PBEsol on HSE06 bands + SOC predicts that holes in ordered Hf0.5Zr0.5O2 [P2_1, #4] has a total DOS mass md* at room temperature of 2.6 m_e, an effective DOS N_eff (T = 300 K) of 10 ×10¹⁹ per cm³, a modeled Seebeck coefficient at a carrier concentration of 1 × 10¹⁸ cm⁻³ and 300 K of 560 μV/K, a modeled (S²σ)_max at room temperature of 3.5 μW/(cm K²), an electronic contribution to the dielectric constant of 4.60 and an εs of 24.9.